DFT results

We ran HSE06 on a vacancy of C next to interstitial H in 3C-SiC in F-43m (remark: the atom fills the vacancy) and found that its transition level (1+/3+) above E_v is 0.90 eV and its transition level (1+/3+) below E_c is 1.32 eV.
When ZrMo3V2N6 in P3m1, #156 is calculated with GGA-PBEsol, the mean density of states in a window of roughly ±0.4 eV centred on E_F is 0.434 states/eV per atom.
We ran r²SCAN on Sc2NbRu5Si2 in P4/mbm, #127 and found that its density of states at the Fermi level is 0.39 per eV per atom.
We ran r²SCAN+rVV10 with HSE06 band edges on Ge (110) grown on ZrMo2O8 (001) and found that its valence band offset (film relative to the substrate) is 3.75 eV and its conduction band offset (film relative to the substrate) is 0.0865 eV.
We ran LDA on SrPtTeO6 in P312 (remark: doubtful) and found that its average electron effective mass is 2.54 mₑ.
When C9H14Br5Cu2N in P-1, #2 is calculated with HSE06, the calculated E_g^dir is 1.99 eV.
We ran GGA-PBEsol on BaIrGeO6 in P312, #149 (remark: doubtful) and found that its mean atomic volume is 14.5 Å³ per atom.
When ZrTi2O in Cmmm, #65 is calculated with r²SCAN, the Zr-site V_zz is 6.84 ×10²¹ V/m², the asymmetry parameter η of the Zr EFG tensor is 0.91, the magnitude of e²qQ/h at the Zr site is 29.1 MHz, the highest ν_NQR(Zr) is 7.82 MHz, the Ti-site V_zz is -2.27 ×10²¹ V/m² and the asymmetry parameter η of the Ti EFG tensor is 0.37.
We ran r²SCAN on ZnCdGa4O8 in C2/m (+1.2% shear strain between [001] and [010]) and found that its strain energy is 0.265 meV atom⁻¹ and its shear stress component is 0.653 GPa.
When Cu3PtO6 in R3, #146 is calculated with r²SCAN, the F_vib(50 K) is 66 meV atom⁻¹, the F_vib(100 K) is 65 meV atom⁻¹, the F_vib(200 K) is 57 meV atom⁻¹, the F_vib(298 K) is 42 meV atom⁻¹, the F_vib(600 K) is -41 meV atom⁻¹ and the F_vib(1000 K) is -206 meV atom⁻¹.
We ran r²SCAN on La2NiSb in Pnma (+2% uniaxial strain along [001], other dimensions held) and found that its average nearest-neighbour interatomic distance is 2.732 Å, its shortest La–X distance (X in the first shell) is 2.725 Å and its d_max from La to its first coordination shell is 3.003 Å.
When Ba2Ag2ThSe5 in C2/m, #12 is calculated with r²SCAN+rVV10, the one-dimensional rms displacement of Ag atoms at 298 K is 0.140 Å, the one-dimensional rms displacement of Ba atoms at 298 K is 0.122 Å, the one-dimensional rms displacement of Th atoms at 298 K is 0.093 Å and the one-dimensional rms displacement of Se atoms at 298 K is 0.111 Å.
We ran r²SCAN+rVV10 with HSE06 band edges on Cu2MgSiSe4 (010) contacted by Ru (10-10) (remark: this method failed a lab check: a barrier's change between two metals on one substrate) and found that its n-type barrier height is 1.18 eV and its p-type barrier height is 0.93 eV.
We ran r²SCAN on Mg2AgZn3 in Fmmm and found that its spectral reflectance R(λ) at 450 nm is 80 %, its spectral reflectance R(λ) at 550 nm is 75 %, its spectral reflectance R(λ) at 633 nm is 69 % and its spectral reflectance R(λ) at 650 nm is 68 %.
We ran r²SCAN+SOC on BaAuTeF in P4/nmm, #129 (remark: The undoped crystal's own electrons and holes change the coefficient by 10 μV/K or more up to 10¹⁸ per cm³ at 900 K, and the second set's often at heavier doping and lower temperature too. Those values hang on the gap, and on giving electrons and holes the same relaxation time. r2SCAN usually makes a gap too narrow. HSE06 gives these bands a gap of 1.33 eV) and found that its undoped thermopower at 600 K with ∇T along a is -178 μV K⁻¹, its undoped thermopower at 900 K with ∇T along a is -126 μV K⁻¹, its Seebeck coefficient along c at zero doping and T = 600 K is -774 μV K⁻¹ and its Seebeck coefficient along c at zero doping and T = 900 K is -526 μV K⁻¹.
When Ba6H8S in R-3, #148 is calculated with r²SCAN, the density of states at the Fermi level is 0.11 per eV per atom.
We ran r²SCAN+rVV10 on Cs2LiAcBr6 in P2_1/c, #14 and found that its energy above the convex hull is 42 meV atom⁻¹, its atomisation energy per atom is 3.70 eV per atom, its mass per unit volume is 4.46 g/cm^3 and its formation energy with SOC is -2.106 eV per atom.
We ran HSE06+SOC on AlSb/In0.125Ga0.875Sb on AlSb(001) and found that its conduction band offset (second layer relative to the first layer) is -0.650 eV, its valence band offset (first layer relative to the second layer) is -0.482 eV, its calculated E_g(first layer) is 1.543 eV and its calculated E_g(second layer) is 0.411 eV.
When Mo3Cr in Immm, #71 is calculated with r²SCAN, the lowest q = 0 optical phonon frequency ν_opt (minus sign if imaginary) is 145.5 cm⁻¹.
We ran PET-OMAD-S (machine-learned potential) on HfZrGe2Se8 in I-4, #82 and found that its single-crystal elastic constant C44 is 24.07 GPa, its max. Γ phonon freq. (computed cell) is 251.1 cm⁻¹, its ν (Hill average) is 0.338, its v_L (polycrystal) is 4.292 km/s, its shear sound speed (polycrystalline) is 2.122 km/s and its elastic Debye temperature θ_D is 252.0 K.
When LiCa2FeN2 in P42/mnm is calculated with r²SCAN, the maximum magnetic moment on an individual atom is 2.42 Bohr magnetons, the magnetization is 0.00 T and the FM stabilisation energy against the most favourable competing order is -1 meV per magnetic atom.
We ran HSE06 on MoCuAl2 in P4/mmm, #123 and found that its formation enthalpy is -0.27 eV per atom.
We ran PBEsol+SOC on MnFeSn2 in P4/mmm, #123 (remark: not the ground state) and found that its mean density of states in a window of roughly ±0.2 eV centred on E_F is 1.106 states/eV per atom, its maximum site-projected spin moment is 2.537 Bohr magnetons and its largest orbital moment magnitude on any atom is 0.068 Bohr magnetons.
We ran r²SCAN+rVV10 on NaCl-type dysprosium monobismuthide and found that its ε_2 at 3 eV excluding the intraband (Drude) term is 13 and its ε_2 at 5 eV excluding the intraband (Drude) term is 9.5.
When Rb2Pt3USe6 in Fmmm, #69 is calculated with r²SCAN+rVV10, the bulk modulus K is 28 GPa.
We ran r²SCAN+U+rVV10 on KNa2MnCl6 in P1, #1 and found that its magnetization is 0.18 T.
When ErNi9In2 in P4/mbm, #127 is calculated with r²SCAN, the average volume of erbium atoms by Bader partitioning is 15.0 Å3, the average volume of nickel atoms by Bader partitioning is 12.5 Å3 and the average volume of indium atoms by Bader partitioning is 16.1 Å3.
When SrMgCoF6 in P-31c, #163 is calculated with r²SCAN+U, the magnetization is 0.28 T.
When Sr3Ga3Si2SbO14 in P321 (on the lattice of Ba3Ga3Si2SbO14) is calculated with HSE06, the calculated band gap is 4.98 eV.
When holes in Rb3(CO3)F in R-3c is calculated with HSE06+SOC (remark: The holes are so heavy that they may hop rather than move in bands, which the calculation assumes), the maximum power factor divided by relaxation time at 300 K is 3.5 ×10¹⁰ W/(m K² s), the maximum power factor divided by relaxation time at 600 K is 2.5 ×10¹⁰ W/(m K² s) and the maximum power factor divided by relaxation time at 900 K is 1.8 ×10¹⁰ W/(m K² s).
We ran r²SCAN+U+rVV10 on FeBr3 in R-3 and found that its rms thermal displacement of Fe atoms parallel to c at 298 K is 0.140 Å, its 298 K rms displacement ⟨u_⊥c²⟩^(1/2) of iron atoms is 0.119 Å, its rms thermal displacement of Br atoms parallel to c at 298 K is 0.141 Å and its 298 K rms displacement ⟨u_⊥c²⟩^(1/2) of bromine atoms is 0.132 Å.
We ran r²SCAN on Na3MoH8 in I-42m, #121 and found that its VB1–VB2 splitting in the spin channel of the VBM is 1.30 eV.